Calculated properties

r2SCAN gives Co3Fe2Ge (space group P-3m1) an E_hull of 2 meV per atom, an E_coh of 4.77 eV/atom, a density of states at the Fermi level of 0.21 per eV per atom, a band-structure Sommerfeld coefficient γ_band of 2.88 mJ/(mol K²) and a theoretical density of 8.64 g cm⁻³.
r2SCAN+rVV10 predicts that NiCoLa2 (space group R3m) has an E_hull of 88 meV per atom, an E_coh of 4.65 eV/atom, a density of states at the Fermi level of 0.91 per eV per atom, a band-structure Sommerfeld coefficient γ_band of 8.60 mJ/(mol K²) and a theoretical density of 6.43 g cm⁻³.
r2SCAN predicts that YCa2Sr (space group P4/mmm) has an E_hull of 100 meV per atom, an E_coh of 2.42 eV/atom, a density of states at the Fermi level of 0.98 per eV per atom, a band-structure Sommerfeld coefficient γ_band of 9.28 mJ/(mol K²) and a theoretical density of 2.47 g cm⁻³.
r2SCAN+rVV10 predicts that LaSr4Se5 (space group I4/mmm) has an E_hull of 22 meV per atom, an E_coh of 4.89 eV/atom, a density of states at the Fermi level of 0.18 per eV per atom, a band-structure Sommerfeld coefficient γ_band of 4.3 mJ/(mol K²) and a theoretical density of 4.94 g cm⁻³.